Calculated properties

Within r2SCAN+rVV10, zircon lutetium orthovanadate is found to have a magnetization M of 0.00 μB per atom.
RuSbAs (space group Pmn2<sub>1</sub>) was studied in r²SCAN, where its r2SCAN band gap without spin-orbit coupling equals 0.41 eV.
Within WC, TiIr2Cu (space group P4/mmm) (remark: doubtful: the average over energy may be far from the value at the Fermi level itself, and can even change the other way) is found to have a D(E) averaged from about 0.4 eV below to about 0.4 eV above E<sub>F</sub> of 0.728 states/eV per atom.
Fm-3m Au(111) on P-3c1 Mg4Nb2O9(0001) was studied in r2SCAN+rVV10 (remark: this method failed a lab check: work of separation), where its W<sub>sep</sub> equals 0.842 J m⁻².
Electrons in chalcopyrite ZGP was studied in PBEsol on HSE06 bands + spin-orbit coupling (remark: The power factor isn't converged with the carriers' mesh of wavevectors), where its maximum phonon energy equals 49 meV.
Within r2SCAN+rVV10 shifted to the HSE06 gap, CsSmGeS<sub>4</sub> (space group P2<sub>1</sub>2<sub>1</sub>2<sub>1</sub>) is found to have an a-axis refractive index at 589 nm of 2.33, an index of refraction along b at a wavelength of 589 nm of 2.28 and a refractive index at 589 nm for light polarized along c of 2.23.
MnV<sub>5</sub>O<sub>12</sub> (space group C2) was studied in HSE06, where its calculated minimum vertical gap between the valence and conduction bands equals 1.04 eV.
PtP<sub>2</sub>O<sub>6</sub> (space group Pmna) was studied in r²SCAN, where its linear pressure coefficient of E<sub>g</sub> equals 18.2 meV/GPa, its calculated derivative of the band gap with respect to ln V equals -0.54 eV, its calculated slope of the minimum direct gap vs. ln(V/V<sub>0</sub>) equals -0.93 eV and its modulus of hydrostatic compression equals 29.9 GPa.